Simulation summary

Within PBEsol, Zn2MnPN4 in #38 is found to have a magnetic moment of 0.00 μB/formula unit.

Within r2SCAN, Li3OF in P63/mmc is found to have a magnetic moment of 0.00 μB/formula unit.

VAsSiO in Pmma was studied in PBEsol (remark: another spin order may be lower), where its magnetic moment equals 1.32 μB/formula unit.

CuNbCO5 in C2/c was studied in r2SCAN+rVV10, where its magnetic moment equals 0.25 μB/formula unit.

NiPd4Au3 in I4/mmm was studied in r2SCAN, where its magnetic moment equals 1.67 μB/formula unit.

Y2Ni15Ru2 in #166 was studied in r2SCAN, where its magnetic moment equals 10.57 μB/formula unit.

Within r2SCAN, CsOH·2H2O in #107 is found to have a magnetic moment of 0.00 μB/formula unit.

Within r2SCAN, HfTi5GaSbH2 in #123 is found to have a magnetic moment of 0.00 μB/formula unit.

Within r2SCAN+rVV10, KNaCu2O4 in #11 is found to have a magnetic moment of 0.00 μB/formula unit.

Within PBE+U, Cs3Co3FeO8 in #81 is found to have a magnetic moment of 2.00 μB/formula unit.

Mn5Fe2Ni3 in #123 was studied in PBEsol (remark: another spin order may be lower), where its magnetic moment equals 18.95 μB/formula unit.

NbVI6 in P2/m was studied in r2SCAN+rVV10, where its magnetic moment equals 0.00 μB/formula unit.